Calculated properties

We ran r2SCAN on BiTaOF6 (Pnma, #62) and found that its conventional cell volume is 510.8 Å³ and its number of atoms in the cell is 36. When ordered K0.5Na2.5As (R-3m, #166) is calculated with r2SCAN, the cell volume V (hexagonal axes, 24 atoms) is 562.1 Å³. When Ta2OsRu (C2) is calculated with r2SCAN, the unit cell volume (Z = 2) is 128.3 Å³. When CaGa2S2Se2 (Cccm, #66) is calculated with r2SCAN, the unit-cell volume (28 atoms) is 667.6 Å³ and the volume per atom is 23.84 Å³. We ran PBE+U on LiBa5V4O15 (P1, #1) and found that its unit-cell volume (25 atoms) is 342.0 Å³ and its volume per atom is 13.68 Å³. We ran r2SCAN on Ti3Fe2Pd (P4/mmm) and found that its volume of the conventional unit cell is 85.02 Å³ and its number of atoms in the cell is 6. We ran r²SCAN+D3(BJ) on CdSnO2 (P21/m) and found that its unit cell volume (8 atoms) is 134.7 Å³. We ran r2SCAN on rock-salt sodium fluoride and found that its volume of the unit cell is 96.24 Å³ and its number of formula units Z is 4. When In3NbTe2 (I4/mmm) is calculated with PBEsol, the cell volume V (Z = 2) is 325.2 Å³. We ran r²SCAN+rVV10 on FeOI (Pmmn, #59) and found that its cell volume V is 122.2 Å³, its number of formula units Z is 2 and its volume per atom is 20.36 Å³. We ran BEEF-vdW on Al3S2 (R-3m, #166) and found that its unit-cell volume (hexagonal axes, 15 atoms) is 261.1 Å³. We ran r2SCAN on CsRbSiH6 (F-43m) and found that its unit cell volume (Z = 4) is 580.7 Å³. When Bi2Si2O7 (C2/m) is calculated with r2SCAN, the cell volume (Z = 2) is 305.4 Å³. When Sr4CdPbP2As2 (Pm, #6) is calculated with PBEsol, the unit-cell volume (Z = 1) is 288.7 Å³ and the volume per atom is 28.87 Å³. When TlBiS2 (thallium bismuth sulfide) (R-3m, #166) is calculated with revPBE, the unit cell volume (hexagonal axes) is 349.1 Å³ and the number of formula units Z is 3. We ran HSE06+D3 on Na2CdGe2S6 (Cc, #9) and found that its unit cell volume is 1007 Å³, its number of formula units Z is 4 and its volume per atom is 22.89 Å³. We ran PBEsol on Rb2As2Cl3F5 (P1, #1) and found that its unit cell volume (12 atoms) is 308.6 Å³. When Mg2Cd2SSe3 (Cm, #8) is calculated with PBEsol, the unit cell volume is 420.0 Å³ and the number of formula units Z is 2. We ran PBEsol on NaCl-type ZrSe and found that its unit-cell volume is 158.9 Å³ and its number of formula units Z is 4. We ran r²SCAN-L on Ca5Mg4Al (P4/mmm, #123) and found that its unit cell volume is 290.8 Å³, its number of formula units Z is 1 and its volume per atom is 29.08 Å³. We ran PBE on ZnGeN2 (zinc germanium nitride) (P-6m2, #187) and found that its volume of the conventional unit cell is 46.03 Å³, its number of formula units Z is 1 and its volume per atom is 11.51 Å³. When Ga2AlPAs2 (I-4m2, #119) is calculated with r²SCAN0, the unit cell volume (Z = 2) is 258.9 Å³. We ran optB88-vdW on PdAg2Sn4 (C2/m, #12) and found that its unit cell volume is 330.8 Å³ and its number of atoms in the cell is 14. We ran SevenNet-l3i5+D3(BJ) (machine-learned potential) on HfO2 (hafnium oxide) (P-3m1, #164) and found that its unit-cell volume is 41.34 Å³, its number of formula units Z is 1 and its volume per atom is 13.78 Å³.